First-principles data

[PBE0] bixbyite In2O3 (Ia-3), Si on In's site next to a vacancy of In (remark: the host may rearrange around Si_In–v_In(+1)): E_b for Si_In^{+} + V_In^{0} -> (Si_In-V_In)^{+} (energy released on pairing) = 1.26 eV
[HSE06] diamond cubic Si (Fd-3m), Bi on Si's site next to Te on Si's site: E_b for Fermi energy at the valence band edge (energy released on pairing) = -0.83 eV, E_b for Fermi energy at mid-gap (energy released on pairing) = 0.09 eV, E_b for Fermi energy at the conduction band edge (energy released on pairing) = 0.74 eV, E_b for neutral pair from neutral constituents (energy released on pairing) = 0.74 eV
[HSE06] m-HfO2, complex of Si incorporated on the Hf sublattice and Ta incorporated on the Hf sublattice: E_b for Si_Hf^{+} + Ta_Hf^{+} -> (Si_Hf-Ta_Hf)^{2+} (energy released on pairing) = 0.11 eV, E_b for Si_Hf^{0} + Ta_Hf^{+} -> (Si_Hf-Ta_Hf)^{+} (energy released on pairing) = 0.38 eV, E_b for Si_Hf^{0} + Ta_Hf^{0} -> (Si_Hf-Ta_Hf)^{0} (energy released on pairing) = 0.27 eV, E_b for Si_Hf^{-} + Ta_Hf^{0} -> (Si_Hf-Ta_Hf)^{-} (energy released on pairing) = 0.20 eV
[r²SCAN] tetragonal rutile SnO2, complex of In incorporated on the Sn sublattice and Nb incorporated on the Sn sublattice: E_b for In_Sn^{-} + Nb_Sn^{+} -> (In_Sn-Nb_Sn)^{0} (energy released on pairing) = 0.69 eV
[HSE06] A-type La2O3, complex of Y incorporated on the La sublattice and a vacancy on the O sublattice (remark: a level of Y_La(-1) may be missing): E_b for Fermi energy at the conduction band edge (energy released on pairing) = -0.12 eV
[HSE06] quartz (SiO2) (P3221, #154), complex of Ga incorporated on the Si sublattice and Mg incorporated on the Si sublattice (remark: the host may rearrange around Mg_Si(0)): E_b for neutral pair from neutral constituents (energy released on pairing) = 2.37 eV
[r²SCAN] tetragonal HfSiO4 (I41/amd, #141), complex of P incorporated on the Si sublattice and Ti incorporated on the Hf sublattice (remark: P_Si–Ti_Hf(-5) may not be converged; some electrons of P_Si(-3) may be the host's own): E_b for P_Si^{3-} + Ti_Hf^{2-} -> (P_Si-Ti_Hf)^{5-} (energy released on pairing) = -0.67 eV
[HSE06] wurtzite ZnO (P63mc, #186), complex of Na incorporated on the Zn sublattice and a vacancy on the Zn sublattice (remark: the host may rearrange around Na_Zn–v_Zn(0); a level of Na_Zn may be missing): E_b for Fermi energy at the valence band edge (energy released on pairing) = 1.34 eV, E_b for neutral pair from neutral constituents (energy released on pairing) = 1.67 eV
[r²SCAN] zinc-blende Si0.5Ge0.5, complex of P incorporated on the Si sublattice and a vacancy on the Ge sublattice, ordered alloy (remark: P_Si–v_Ge(0) can rearrange into a lower defect; P_Si(+1) can rearrange into a lower defect; v_Ge(-1) can rearrange into a lower defect): E_b for P_Si^{+} + V_Ge^{-} -> (P_Si-V_Ge)^{0} (energy released on pairing) = 1.17 eV
[HSE06] ordered Hf0.5Zr0.5O2 (Pc, #7), complex of Mg incorporated on the Hf sublattice and a H interstitial defect, ordered alloy (remark: the host may rearrange around Mg_Hf–H_i(+2); a lower state of Mg_Hf–H_i(+2) may be missing; the host may rearrange around Mg_Hf(+1); a lower state of Mg_Hf(+1) may be missing): E_b for Mg_Hf^{+} + H_i^{+} -> (Mg_Hf-H_i)^{2+} (energy released on pairing) = 0.60 eV
[HSE06] diamond-cubic Ge (Fd-3m), As on Ge's site next to Sn on Ge's site: E_b for As_Ge^{+} + Sn_Ge^{0} -> (As_Ge-Sn_Ge)^{+} (energy released on pairing) = 0.12 eV
[HSE06] β-Ga2O3 (C2/m), In on Ga's site next to Ti on Ga's site: E_b for In_Ga^{0} + Ti_Ga^{+} -> (In_Ga-Ti_Ga)^{+} (energy released on pairing) = 0.03 eV, E_b for In_Ga^{0} + Ti_Ga^{0} -> (In_Ga-Ti_Ga)^{0} (energy released on pairing) = 0.01 eV